{"formula": "BiVO3", "sg": "P21/c, no. 14", "xc": "r2SCAN+U", "cell volume V (Z = 4) [Å³]": 240.2}
{"formula": "Mg6Zn4In3Te14", "sg": "P-3m1, no. 164", "xc": "r2SCAN+rVV10", "cell volume V (Z = 1) [Å³]": 837.3, "volume per atom [Å³]": 31.01}
{"formula": "Cu2Ag", "sg": "P63/mmc, no. 194", "xc": "PBEsol", "cell volume V [Å³]": 81.30, "number of atoms in the cell": 6}
{"formula": "c-zirconium(IV) nitride", "xc": "r2SCAN+D3", "cell volume V [Å³]": 306.9, "number of atoms in the cell": 28}
{"formula": "rock-salt scandium monoselenide", "xc": "r²SCAN", "cell volume V (8 atoms) [Å³]": 163.5, "volume per atom [Å³]": 20.44}
{"formula": "β-tungsten", "xc": "r²SCAN", "cell volume V [Å³]": 129.1, "number of atoms in the cell": 8, "volume per atom [Å³]": 16.14}
{"formula": "ScPt2Zn2", "sg": "P21/m, no. 11", "xc": "r²SCAN", "cell volume V [Å³]": 154.9, "number of atoms in the cell": 10}
{"formula": "Zn2Al2PN5", "sg": "Cmc21, no. 36", "xc": "r2SCAN+rVV10", "cell volume V [Å³]": 416.0, "number of atoms in the cell": 40, "volume per atom [Å³]": 10.40}
{"formula": "half-Heusler LaPdBi", "xc": "PBE0", "cell volume V [Å³]": 329.6, "number of atoms in the cell": 12, "volume per atom [Å³]": 27.47}
{"formula": "matlockite-type bismuth oxybromide", "xc": "LDA", "cell volume V [Å³]": 118.6, "number of atoms in the cell": 6}
{"formula": "trigonal magnesium antimonide", "xc": "r2SCAN+rVV10", "cell volume V [Å³]": 129.6, "number of formula units Z": 1, "volume per atom [Å³]": 25.92}
{"formula": "Ti2WVSi4", "sg": "Pmmm, no. 47", "xc": "r²SCAN", "cell volume V [Å³]": 112.4, "number of atoms in the cell": 8}
{"formula": "ScMgAg2", "sg": "Fm-3m, no. 225", "xc": "r²SCAN", "cell volume V [Å³]": 301.8, "number of atoms in the cell": 16}
{"formula": "zinc-blende ZnSe", "sg": "F-43m", "xc": "LDA", "cell volume V (8 atoms) [Å³]": 171.9}
{"formula": "BaSc2FeO6", "sg": "R-3, no. 148", "xc": "HSE06", "cell volume V (hexagonal axes, Z = 3) [Å³]": 395.6, "volume per atom [Å³]": 13.19}
{"formula": "Nb2Co3Cu", "sg": "Ama2, no. 40", "xc": "MACE-MPA-0 (machine-learned potential)", "cell volume V (24 atoms) [Å³]": 311.2}
{"formula": "L12 ScIr3", "xc": "TM", "cell volume V (4 atoms) [Å³]": 59.72}
{"formula": "Cd5HgS6", "sg": "P3m1", "xc": "PET-MAD-S 1.6 (machine-learned potential)", "cell volume V (Z = 1) [Å³]": 305.9}
{"formula": "Y12InSn3", "sg": "P4/mmm, no. 123", "xc": "SevenNet-0 (machine-learned potential)", "cell volume V (16 atoms) [Å³]": 460.3, "volume per atom [Å³]": 28.77}
{"formula": "ScCdGaAl", "sg": "Pmmm", "xc": "r2SCAN+SOC", "cell volume V [Å³]": 73.42, "number of atoms in the cell": 4, "volume per atom [Å³]": 18.36}
{"formula": "Al2PAs", "sg": "P-4m2, no. 115", "xc": "GFN1-xTB (tight binding)", "cell volume V [Å³]": 85.79, "number of atoms in the cell": 4}
{"formula": "Sc4CoRh5Sn4", "sg": "Pm", "xc": "HSE06", "cell volume V (Z = 1) [Å³]": 247.9, "volume per atom [Å³]": 17.71}
{"formula": "Na6TiO4(O2)2", "sg": "P21/m, no. 11", "xc": "r²SCAN", "cell volume V (30 atoms) [Å³]": 415.5}
{"formula": "Sc2PCl3", "sg": "P4/mmm", "xc": "PBE", "cell volume V (6 atoms) [Å³]": 136.7}
{"formula": "SrLaAu2P2", "sg": "P-3m1, no. 164", "xc": "r²SCAN", "cell volume V [Å³]": 137.1, "number of atoms in the cell": 6, "volume per atom [Å³]": 22.85}
{"formula": "Sc3N2", "sg": "P-3m1, no. 164", "xc": "optB88-vdW", "cell volume V (5 atoms) [Å³]": 70.63}
{"formula": "Hg4S3Se", "sg": "I4/mmm", "xc": "HSE06", "cell volume V [Å³]": 345.1, "number of formula units Z": 2}
{"formula": "Cu3Te4", "sg": "P-3m1, no. 164", "xc": "r2SCAN+rVV10", "cell volume V (Z = 1) [Å³]": 172.1}
{"formula": "Bi4TeS5", "sg": "P21/m, no. 11", "xc": "r2SCAN+rVV10", "cell volume V [Å³]": 2151, "number of formula units Z": 8, "volume per atom [Å³]": 26.89}
{"formula": "hexagonal-diamond Ge", "sg": "P63/mmc", "xc": "PET-MAD-S 1.6 (machine-learned potential)", "cell volume V [Å³]": 92.12, "number of atoms in the cell": 4}
{"formula": "Pt5Cu3", "sg": "P1, no. 1", "xc": "r²SCAN", "cell volume V [Å³]": 112.2, "number of formula units Z": 1}
{"formula": "Ni2CuPb", "sg": "P3m1, no. 156", "xc": "PBE", "cell volume V [Å³]": 172.3, "number of formula units Z": 3, "volume per atom [Å³]": 14.36}